KSr2(CN2)2 [P3m1]
functional: r2SCAN+rVV10
magnetic moment per formula unit: 0.00 μB

CoCrGeO6 [P42nm]
functional: r2SCAN+U
magnetic moment per formula unit: 1.00 μB

rhodochrosite (manganese carbonate)
functional: B3LYP
magnetic moment per formula unit: 0.00 μB

Fe2Co3Ni4 [C2/m]
functional: HISS
magnetic moment per formula unit: 14.70 μB

MnCoNiAl [F-43m]
functional: DFT-PBEsol
magnetic moment per formula unit: 4.81 μB

Cr2WSe5 [P63]
functional: r2SCAN+rVV10
remark: the magnetic order is undecided
magnetic moment per formula unit: 6.02 μB

Fr2VSe3 [Cmcm]
functional: r2SCAN+rVV10
magnetic moment per formula unit: 1.00 μB

CuTcO4 [P3121]
functional: r2SCAN+U
magnetic moment per formula unit: 0.00 μB

NeSrTa2O6 [Amm2]
functional: DFT-HSE06
magnetic moment per formula unit: 0.00 μB

CaHgFeF6 [P-31c]
functional: DFT-r2SCAN
remark: another spin order may be lower
magnetic moment per formula unit: 0.53 μB

Pd2Zn5 [Ibam]
functional: DFT-r2SCAN
magnetic moment per formula unit: 0.00 μB

alpha-platinum dioxide [P63mc]
functional: HSE06+D3
magnetic moment per formula unit: 0.00 μB

niobium monoselenide [C2/m]
functional: r2SCAN+rVV10
magnetic moment per formula unit: 0.00 μB

Sr3CrS5 [P63/mcm]
functional: DFT-r2SCAN
magnetic moment per formula unit: 0.00 μB

rocksalt gadolinium arsenide
functional: LDA (VWN)
remark: other calculations of this phase find no net moment
magnetic moment per formula unit: 6.98 μB

AuSi3P3 [R3m]
functional: r2SCAN+rVV10
magnetic moment per formula unit: 0.00 μB

BiPoI [R-3m]
functional: r2SCAN+rVV10
magnetic moment per formula unit: 0.00 μB

MnNi6Zn [P-6m2]
functional: WC
magnetic moment per formula unit: 5.83 μB

GaSb3O6 [Cmc21]
functional: r2SCAN+rVV10
magnetic moment per formula unit: 0.00 μB

Fe2RuPd2Ni3 [Pmm2]
functional: DFT-PBE
remark: another spin order may be lower
magnetic moment per formula unit: 9.35 μB

Dy3Ni2IrZn3 [P-62m]
functional: DFT-r2SCAN
remark: 4f moments left out
magnetic moment per formula unit: 0.00 μB

L12 Fe3Ga
functional: DFT-r2SCAN
magnetic moment per formula unit: 7.28 μB

Hf2Co3Al [Cmmm]
functional: OFR2
remark: another spin order may be lower
magnetic moment per formula unit: 2.04 μB

FePd2O6 [P-31m]
functional: r2SCAN+rVV10
magnetic moment per formula unit: 0.00 μB